Computed values

r2SCAN meta-GGA predicts that La3Fe4Ga4 (space group I-43m) has a stiffness matrix element C11 of 128 GPa, a stiffness matrix element C12 of 48.0 GPa and a stiffness matrix element C44 of 34.7 GPa. r2SCAN meta-GGA gives orthorhombic Pd3 Sc2 (space group Cmcm) a stiffness matrix element C44 of 8.4 GPa, a stiffness matrix element C55 of 40.7 GPa and a stiffness matrix element C66 of 39.5 GPa. r2SCAN meta-GGA predicts that tetragonal Mn1 Pt2 Zr1 (space group I-4m2) has a stiffness matrix element C11 of 264 GPa, a stiffness matrix element C12 of 179 GPa, a stiffness matrix element C13 of 136 GPa, a stiffness matrix element C33 of 235 GPa, a stiffness matrix element C44 of 83.3 GPa and a stiffness matrix element C66 of 100 GPa. r2SCAN meta-GGA predicts that Cu11Ga (space group Cmmm) has a stiffness matrix element C11 of 193 GPa, a stiffness matrix element C12 of 140 GPa, a stiffness matrix element C13 of 141 GPa, a stiffness matrix element C22 of 191 GPa, a stiffness matrix element C23 of 143 GPa and a stiffness matrix element C33 of 190 GPa.